First-principles data

Formula, Symmetry, Method, Result
trigonal YPdTeO6, "P-31c, trigonal", DFT-r2SCAN, unit cell volume (Z = 2) 230.6 Å³
tetragonal PbSi3C2Ge2, "P-4m2, tetragonal", PET-MAD-S 1.6 (machine-learned potential), conventional cell volume (8 atoms) 132.9 Å³
orthorhombic BaFe2Ga5, "Immm, orthorhombic", DFT-PBEsol, cell volume 290.6 Å³; number of atoms in the cell 16
tetragonal ZrPdCu, "I4mm, tetragonal", DFT-PBEsol, unit-cell volume (Z = 2) 95.59 Å³; volume per atom 15.93 Å³
Hf3TaGaC3, R3m, DFT-r2SCAN, unit-cell volume (hexagonal axes) 332.9 Å³; number of formula units Z 3
TaNb3C4, Cmmm, DFT-PBE, unit cell volume (16 atoms) 180.1 Å³; volume per atom 11.25 Å³
trigonal Ge7Si, "P3m1, trigonal", SevenNet-0 (machine-learned potential), unit-cell volume 185.7 Å³; number of formula units Z 1
tetragonal BaNiOF2, "P4/mmm, tetragonal", r2SCAN+U, cell volume (Z = 1) 67.60 Å³
monoclinic Zn2SnGeO6, "C2/m, monoclinic", DFT-PBEsol, volume of the unit cell 229.3 Å³; number of atoms in the cell 20
trigonal PdAuGaSb, "P3m1, trigonal", DFT-PBEsol, unit cell volume (4 atoms) 77.83 Å³
triclinic In2Ga4P2Sb3As, "P1, triclinic", DFT-PBEsol, volume of the conventional unit cell 315.5 Å³; number of formula units Z 1
monoclinic La3Y3In2GaGe3, "C2, monoclinic", DFT-PBEsol, unit-cell volume (24 atoms) 624.8 Å³
orthorhombic MnPt4Zn3, "Pmmm, orthorhombic", DFT-PBEsol, unit cell volume (Z = 1) 112.4 Å³
triclinic CaMg8Zn15S24, "P1, triclinic", DFT-r2SCAN, cell volume V (48 atoms) 1008 Å³
hexagonal GeSi5, "P-6m2, hexagonal", MACE-MPA-0 (machine-learned potential), cell volume 251.8 Å³; number of atoms in the cell 12
hexagonal SrGaSi, "P-6m2, hexagonal", DFT-r2SCAN, cell volume (Z = 1) 71.60 Å³
SrCaPtCu, F-43m, LAK, volume of the conventional unit cell 395.0 Å³; number of formula units Z 4; volume per atom 24.69 Å³
cubic BaAgAlH6, "F-43m, cubic", PET-MAD-S 1.6 (machine-learned potential), unit cell volume 469.5 Å³; number of formula units Z 4
tetragonal Sc2As, "P4/nmm, tetragonal", optB86b-vdW, unit-cell volume 117.5 Å³; number of atoms in the cell 6
tetragonal NaHg2TcO4, "I-4m2, tetragonal", r2SCAN+rVV10, unit cell volume (16 atoms) 361.3 Å³
orthorhombic Y2CoNiIn4, "Amm2, orthorhombic", DFT-PBEsol, cell volume 319.9 Å³; number of atoms in the cell 16
tetragonal K2MgBr2Cl2, "I4/mmm, tetragonal", r2SCAN+SOC, cell volume V 405.0 Å³; number of formula units Z 2
Co3IrSb4P4, P1, DFT-HSE06, unit cell volume 198.2 Å³; number of formula units Z 1
triclinic BiHf7O16, "P1, triclinic", DFT-r2SCAN, unit cell volume (48 atoms) 549.6 Å³